Calculations on tantalum niobium selenide (TaNb2Se4) (C2/m, no. 12) with r2SCAN meta-GGA (remark: metallic, and in good metals electrons carry most of the heat) yield a Pugh's ductility index (B/G) of 1.60, a longitudinal sound velocity of 4.62 km s⁻¹, a S-wave velocity VS of 2.70 km s⁻¹, a mean sound velocity vm of 2.99 km s⁻¹, a Debye temperature θD of 328 K and a lower limit of lattice thermal conductivity of 0.75 W m⁻¹ K⁻¹.
With r2SCAN meta-GGA, we obtain for HfNiPt intermetallic (P4/nmm, no. 129) (remark: metallic, and in good metals electrons carry most of the heat) a Pugh's ductility index (B/G) of 3.18, a longitudinal sound velocity of 4.35 km s⁻¹, a S-wave velocity VS of 2.05 km s⁻¹, a mean sound velocity vm of 2.30 km s⁻¹, a Debye temperature θD of 272 K and a lower limit of lattice thermal conductivity of 0.74 W m⁻¹ K⁻¹.
Calculations on CaYPdAu (Amm2) with r2SCAN meta-GGA (remark: metallic, and in good metals electrons carry most of the heat) yield a Pugh's ductility index (B/G) of 2.79, a longitudinal sound velocity of 3.71 km s⁻¹, a S-wave velocity VS of 1.83 km s⁻¹, a mean sound velocity vm of 2.05 km s⁻¹, a Debye temperature θD of 213 K and a lower limit of lattice thermal conductivity of 0.50 W m⁻¹ K⁻¹.
Calculations on V6RuRh intermetallic (Cmmm, no. 65) with r2SCAN meta-GGA (remark: metallic, and in good metals electrons carry most of the heat) yield a Pugh's ductility index (B/G) of 2.57, a longitudinal sound velocity of 6.68 km s⁻¹, a S-wave velocity VS of 3.38 km s⁻¹, a mean sound velocity vm of 3.79 km s⁻¹, a Debye temperature θD of 478 K and a lower limit of lattice thermal conductivity of 1.3 W m⁻¹ K⁻¹.
With r2SCAN meta-GGA, we obtain for Ti8InBi2 (C2/m) (remark: metallic, and in good metals electrons carry most of the heat) a Pugh's ductility index (B/G) of 2.09, a longitudinal sound velocity of 4.72 km s⁻¹, a S-wave velocity VS of 2.55 km s⁻¹, a mean sound velocity vm of 2.85 km s⁻¹, a Debye temperature θD of 318 K and a lower limit of lattice thermal conductivity of 0.77 W m⁻¹ K⁻¹.
With r²SCAN+U, we obtain for Fe3(SO4)4·2H2O (P21/c, no. 14) a Pugh's ductility index (B/G) of 1.47, a longitudinal sound velocity of 5.86 km s⁻¹, a S-wave velocity VS of 3.51 km s⁻¹, a mean sound velocity vm of 3.88 km s⁻¹, a Debye temperature θD of 524 K and a lower limit of lattice thermal conductivity of 1.5 W m⁻¹ K⁻¹.
With r2SCAN meta-GGA, we obtain for strontium copper fluoride (Sr2CuF8) (P-1, no. 2) a Pugh's ductility index (B/G) of 2.72, a longitudinal sound velocity of 3.55 km s⁻¹, a S-wave velocity VS of 1.76 km s⁻¹, a mean sound velocity vm of 1.98 km s⁻¹, a Debye temperature θD of 246 K and a lower limit of lattice thermal conductivity of 0.69 W m⁻¹ K⁻¹.
With r2SCAN meta-GGA, we obtain for barium metatantalate (BaTa2O6) (Pbam, no. 55) a Pugh's ductility index (B/G) of 1.96, a longitudinal sound velocity of 5.40 km s⁻¹, a S-wave velocity VS of 2.98 km s⁻¹, a mean sound velocity vm of 3.32 km s⁻¹, a Debye temperature θD of 411 K and a lower limit of lattice thermal conductivity of 1.1 W m⁻¹ K⁻¹.
Calculations on Y4CTe2S (P2/m) with r2SCAN meta-GGA (remark: metallic, and in good metals electrons carry most of the heat) yield a Pugh's ductility index (B/G) of 1.49, a longitudinal sound velocity of 5.21 km s⁻¹, a S-wave velocity VS of 3.10 km s⁻¹, a mean sound velocity vm of 3.44 km s⁻¹, a Debye temperature θD of 356 K and a lower limit of lattice thermal conductivity of 0.77 W m⁻¹ K⁻¹.
With r2SCAN meta-GGA, we obtain for barium platinum phosphide (Ba2Pt8P) (Amm2, no. 38) (remark: metallic, and in good metals electrons carry most of the heat) a Pugh's ductility index (B/G) of 2.58, a longitudinal sound velocity of 3.88 km s⁻¹, a S-wave velocity VS of 1.96 km s⁻¹, a mean sound velocity vm of 2.20 km s⁻¹, a Debye temperature θD of 243 K and a lower limit of lattice thermal conductivity of 0.60 W m⁻¹ K⁻¹.
With r2SCAN meta-GGA, we obtain for La3Cu4Zn2 intermetallic (C2/m, no. 12) (remark: metallic, and in good metals electrons carry most of the heat) a Pugh's ductility index (B/G) of 4.69, a longitudinal sound velocity of 3.45 km s⁻¹, a S-wave velocity VS of 1.41 km s⁻¹, a mean sound velocity vm of 1.59 km s⁻¹, a Debye temperature θD of 171 K and a lower limit of lattice thermal conductivity of 0.45 W m⁻¹ K⁻¹.
With r2SCAN meta-GGA, we obtain for SnRhNiLaAs (P4/nmm, no. 129) (remark: metallic, and in good metals electrons carry most of the heat) a Pugh's ductility index (B/G) of 2.87, a longitudinal sound velocity of 4.46 km s⁻¹, a S-wave velocity VS of 2.18 km s⁻¹, a mean sound velocity vm of 2.45 km s⁻¹, a Debye temperature θD of 271 K and a lower limit of lattice thermal conductivity of 0.68 W m⁻¹ K⁻¹.
With r²SCAN+rVV10, we obtain for C8H2O3Br2 (P-1, no. 2) a Pugh's ductility index (B/G) of 2.36, a longitudinal sound velocity of 2.90 km s⁻¹, a S-wave velocity VS of 1.51 km s⁻¹, a mean sound velocity vm of 1.68 km s⁻¹, a Debye temperature θD of 211 K and a lower limit of lattice thermal conductivity of 0.58 W m⁻¹ K⁻¹.
Calculations on Na4Ge2Se5 (P-1, no. 2) with r²SCAN+rVV10 yield a Pugh's ductility index (B/G) of 1.55, a longitudinal sound velocity of 3.62 km s⁻¹, a S-wave velocity VS of 2.13 km s⁻¹, a mean sound velocity vm of 2.36 km s⁻¹, a Debye temperature θD of 242 K and a lower limit of lattice thermal conductivity of 0.52 W m⁻¹ K⁻¹.
With r2SCAN meta-GGA, we obtain for titanium palladium antimonide (Ti2Pd9Sb) (P4/mmm, no. 123) (remark: metallic, and in good metals electrons carry most of the heat) a Pugh's ductility index (B/G) of 2.49, a longitudinal sound velocity of 5.11 km s⁻¹, a S-wave velocity VS of 2.62 km s⁻¹, a mean sound velocity vm of 2.93 km s⁻¹, a Debye temperature θD of 352 K and a lower limit of lattice thermal conductivity of 0.94 W m⁻¹ K⁻¹.
With r2SCAN meta-GGA, we obtain for V2Ni9Sn intermetallic (P4/mmm, no. 123) (remark: metallic, and in good metals electrons carry most of the heat) a Pugh's ductility index (B/G) of 2.28, a longitudinal sound velocity of 6.11 km s⁻¹, a S-wave velocity VS of 3.21 km s⁻¹, a mean sound velocity vm of 3.59 km s⁻¹, a Debye temperature θD of 474 K and a lower limit of lattice thermal conductivity of 1.4 W m⁻¹ K⁻¹.